Calculated properties

We ran r²SCAN+rVV10 with HSE06 band edges on the Tb_Bi defect in BiSb3Te6 (space group R-3m, no. 166) (in the growth that favours it most) and found that its formation energy with Fermi level at valence band top (charge 0) is 0.43 eV.
We ran r²SCAN with HSE06 band edges on the V_Ti defect in MgO10P2Ti2 (space group P21/c, no. 14) (in the growth that favours it most) and found that its formation energy with Fermi level at valence band top (charge -4) is 17.48 eV.
When the Sn_Be defect in AsBePSn (space group I212121, no. 24) (in the growth that favours it most) is calculated with r²SCAN with HSE06 band edges (remark: further charges may be stable), the formation energy with Fermi level at valence band top (charge +2) is 0.01 eV and the formation energy with Fermi level at valence band top (charge 0) is 2.36 eV.
When interstitial H in AgCuCdSnSe4 (space group I-4) (in the growth that favours it most) is calculated with r²SCAN+rVV10 with HSE06 band edges, the formation energy with Fermi level at valence band top (charge +1) is 0.96 eV, the formation energy with Fermi level at valence band top (charge 0) is 1.57 eV and the formation energy with Fermi level at valence band top (charge -1) is 2.40 eV.
When the V_In defect in Ag2InGaSe4 (silver indium gallium selenide) (space group I-4, no. 82) (in the growth that favours it most) is calculated with r²SCAN+rVV10 with HSE06 band edges (remark: further charges may be stable), the formation energy with Fermi level at valence band top (charge +3) is 2.31 eV, the formation energy with Fermi level at valence band top (charge +2) is 2.05 eV, the formation energy with Fermi level at valence band top (charge +1) is 2.14 eV, the formation energy with Fermi level at valence band top (charge -2) is 3.23 eV and the formation energy with Fermi level at valence band top (charge -3) is 4.36 eV.
We ran r²SCAN with HSE06 band edges on the F_O defect in indium niobate (space group C2/m, no. 12) (site 4i at 0.13 0 0.99, in the growth that favours it most) (remark: further charges may be stable) and found that its formation energy with Fermi level at valence band top (charge +1) is -2.92 eV, its formation energy with Fermi level at valence band top (charge 0) is 1.06 eV and its formation energy with Fermi level at valence band top (charge -1) is 6.60 eV.
We ran r²SCAN with HSE06 band edges on the Cr_Ge defect in diamond-cubic germanium (space group Fd-3m, no. 227) (in the growth that favours it most) (remark: further charges may be stable) and found that its formation energy with Fermi level at valence band top (charge +1) is 2.79 eV, its formation energy with Fermi level at valence band top (charge 0) is 1.84 eV, its formation energy with Fermi level at valence band top (charge -1) is 2.15 eV and its formation energy with Fermi level at valence band top (charge -2) is 3.00 eV.
When the V_Sr defect in Sr5P8 (strontium phosphide) (space group C2/m, no. 12) (site 2a at 0 0 0, in the growth that favours it most) is calculated with r²SCAN+rVV10 with HSE06 band edges, the formation energy with Fermi level at valence band top (charge -2) is 4.04 eV.
We ran r²SCAN with HSE06 band edges on the N_O defect in calcium zinc oxysulfide (space group P63mc, no. 186) (in the growth that favours it most) and found that its formation energy with Fermi level at valence band top (charge +1) is 2.41 eV, its formation energy with Fermi level at valence band top (charge 0) is 2.89 eV and its formation energy with Fermi level at valence band top (charge -1) is 4.74 eV.
We ran r²SCAN with HSE06 band edges on the Ta_Hf defect in K2HfH6 (potassium hafnium hydride) (space group P-62m, no. 189) (in equilibrium with the phases into which the crystal would decompose) and found that its formation energy with Fermi level at valence band top (charge +1) is -2.36 eV, its formation energy with Fermi level at valence band top (charge 0) is 1.61 eV and its formation energy with Fermi level at valence band top (charge -1) is 5.96 eV.
We ran r²SCAN+rVV10 with HSE06 band edges on the Nb_Mo defect in WMoS4 (tungsten molybdenum sulfide) (space group P-3m1, no. 164) (in the growth that favours it most) and found that its formation energy with Fermi level at valence band top (charge 0) is 0.27 eV and its formation energy with Fermi level at valence band top (charge -1) is 0.36 eV.
We ran r²SCAN+rVV10 with HSE06 band edges on the Li_Mg defect in MgZnSe2 (magnesium zinc selenide) (space group Pmc21, no. 26) (in the growth that favours it most) (remark: further charges may be stable) and found that its formation energy with Fermi level at valence band top (charge 0) is 0.98 eV and its formation energy with Fermi level at valence band top (charge -1) is 1.58 eV.
We ran r²SCAN with HSE06 band edges on the V_Se defect in SSe4Zn5 (space group R3m, no. 160) (site 3a at 0 0 0.95, in the growth that favours it most) (remark: further charges may be stable) and found that its formation energy with Fermi level at valence band top (charge +2) is -0.44 eV, its formation energy with Fermi level at valence band top (charge +1) is 1.29 eV, its formation energy with Fermi level at valence band top (charge 0) is 2.12 eV, its formation energy with Fermi level at valence band top (charge -1) is 4.43 eV and its formation energy with Fermi level at valence band top (charge -2) is 6.56 eV.
When the Er_Ca defect in CaAgP (calcium silver phosphide) (space group P-62m, no. 189) (in the growth that favours it most) is calculated with r²SCAN with HSE06 band edges, the formation energy with Fermi level at valence band top (charge +1) is 0.72 eV and the formation energy with Fermi level at valence band top (charge 0) is 0.87 eV.
When the Co_Zn defect in CaZn2Sb2 (calcium zinc antimonide) (space group P-3m1, no. 164) (in the growth that favours it most) is calculated with r²SCAN+rVV10 with HSE06 band edges (remark: further charges may be stable), the formation energy with Fermi level at valence band top (charge +1) is 1.39 eV, the formation energy with Fermi level at valence band top (charge 0) is 0.78 eV, the formation energy with Fermi level at valence band top (charge -1) is 0.88 eV and the formation energy with Fermi level at valence band top (charge -2) is 1.82 eV.
When S on F's site in Sb2F7 (space group P21/m) (site 2e at 0.34 0.25 0.62, in the growth that favours it most) is calculated with r²SCAN+rVV10 with HSE06 band edges (remark: further charges may be stable), the formation energy with Fermi level at valence band top (charge 0) is 2.60 eV and the formation energy with Fermi level at valence band top (charge -1) is 5.01 eV.
When the Mg_Y defect in weberite-type O7TaY3 (space group C2221, no. 20) (site 8c at 0.23 0.27 0.26, in the growth that favours it most) is calculated with r²SCAN with HSE06 band edges (remark: further charges may be stable), the formation energy with Fermi level at valence band top (charge +3) is -0.63 eV, the formation energy with Fermi level at valence band top (charge +2) is -0.08 eV, the formation energy with Fermi level at valence band top (charge +1) is 0.91 eV and the formation energy with Fermi level at valence band top (charge -1) is 3.03 eV.
We ran r²SCAN with HSE06 band edges on the F_O defect in LuAG (space group Ia-3d, no. 230) (in the growth that favours it most) (remark: further charges may be stable) and found that its formation energy with Fermi level at valence band top (charge +1) is -3.88 eV and its formation energy with Fermi level at valence band top (charge -1) is 8.99 eV.
When the Zr_Bi defect in bismuth oxide (space group P-421c, no. 114) (in the growth that favours it most) is calculated with r²SCAN with HSE06 band edges, the formation energy with Fermi level at valence band top (charge +1) is -0.96 eV and the formation energy with Fermi level at valence band top (charge 0) is 1.71 eV.
We ran r²SCAN+rVV10 with HSE06 band edges on the As_S defect in AsCdInS (space group R3m, no. 160) (in the growth that favours it most) and found that its formation energy with Fermi level at valence band top (charge +1) is 1.60 eV, its formation energy with Fermi level at valence band top (charge 0) is 0.80 eV and its formation energy with Fermi level at valence band top (charge -1) is 0.84 eV.
When the La_Sr defect in Ruddlesden-Popper strontium orthotitanate (space group I4/mmm, no. 139) (in the growth that favours it most) is calculated with r²SCAN with HSE06 band edges (remark: Its formation energy is below zero at every Fermi level, so either the crystal takes up this defect in bulk, or a competing phase that would limit it isn't listed), the formation energy with Fermi level at valence band top (charge +2) is -3.87 eV, the formation energy with Fermi level at valence band top (charge +1) is -4.03 eV and the formation energy with Fermi level at valence band top (charge 0) is -0.51 eV.
We ran r²SCAN+rVV10 with HSE06 band edges on the F_S defect in ottemannite tin sesquisulfide (site 4c at 0.28 0.25 0.71, in the growth that favours it most) and found that its formation energy with Fermi level at valence band top (charge +1) is 0.02 eV and its formation energy with Fermi level at valence band top (charge -1) is 1.69 eV.
We ran r²SCAN with HSE06 band edges on interstitial Ta in Ta2Pd3Se8 (space group Pbam) (in the growth that favours it most) (remark: further charges may be stable) and found that its formation energy with Fermi level at valence band top (charge +4) is 0.98 eV.
We ran r²SCAN with HSE06 band edges on Si on B's site in CsNbB2O6 (space group Pmn21) (in the growth that favours it most) and found that its formation energy with Fermi level at valence band top (charge +1) is -2.69 eV, its formation energy with Fermi level at valence band top (charge 0) is 1.44 eV and its formation energy with Fermi level at valence band top (charge -1) is 5.94 eV.